{"compound": "Mn₂Ni₃Si₃", "space_group": "Pm", "method": "r2SCAN meta-GGA", "calculated density [g/cm³]": 6.42, "formation energy with respect to competing phases [meV per atom]": 104, "crystal binding energy relative to isolated atoms [eV per atom]": 4.71, "total density of states (TDOS) at EF [per eV per atom]": 0.48}
{"compound": "Li₂Ti₂VN₅", "space_group": "P1̄", "method": "r2SCAN meta-GGA", "calculated density [g/cm³]": 4.20, "formation energy with respect to competing phases [meV per atom]": 26, "crystal binding energy relative to isolated atoms [eV per atom]": 5.46}
{"compound": "Ni₂SiO₄", "space_group": "Pnma", "method": "r2SCAN+U+rVV10", "calculated density [g/cm³]": 4.94, "formation energy with respect to competing phases [meV per atom]": 10, "lab value": "density 4.917 g/cm³ (olivine, 298 K, X-ray diffraction)"}
{"compound": "amorphous Ta₀.₆₄Ca₀.₁₆Fe₀.₁₁Au₀.₀₉ alloy", "method": "r2SCAN meta-GGA", "remark": "a learned potential made the glass", "mass density (ρ) [g/cm³]": 12.061, "E_form [eV per atom]": 0.188}
{"compound": "KBaNbS₄", "space_group": "Pnma", "method": "r2SCAN+rVV10", "calculated density [g/cm³]": 3.30}
{"compound": "PrAgO₂", "space_group": "R3̄m", "method": "r2SCAN+rVV10", "calculated density [g/cm³]": 6.20}
{"compound": "La₃Tm", "space_group": "P6₃/mmc", "method": "r2SCAN meta-GGA", "calculated density [g/cm³]": 6.67, "total density of states (TDOS) at EF [per eV per atom]": 1.57}
{"compound": "Tl2In3Ga3Te14", "space_group": "I-4", "method": "r2SCAN meta-GGA", "calculated density [g/cm³]": 6.04, "formation energy with respect to competing phases [meV per atom]": 23, "crystal binding energy relative to isolated atoms [eV per atom]": 2.70}